DFT results

Calculations on Cr3MnPt12 [P4/mmm] with DFT (r2SCAN) yield a bulk modulus of 234 GPa.

Calculations on ThP2S6 [P42/m] with r²SCAN+rVV10 yield a bulk modulus of 24 GPa.

Calculations on cubic ZrRuFeSn [F4̄3m] with DFT-LDA yield a bulk modulus of 214 GPa.

Calculations on MgCoSb [F-43m] with DFT-LDA yield a bulk modulus of 107 GPa.

With DFT (r2SCAN), we obtain for hexagonal TaRu₃ [P6̄m2] a bulk modulus of 284 GPa.

With PET-OMat-S (machine-learned potential), we obtain for V2MoCu [Fm-3m] a bulk modulus of 174 GPa.

Calculations on Ta2MoGa [P4/mmm] with DFT (r2SCAN) yield a bulk modulus of 208 GPa.

Calculations on Sc4InSnN2 [P-6m2] with DFT (r2SCAN) yield a bulk modulus of 113 GPa.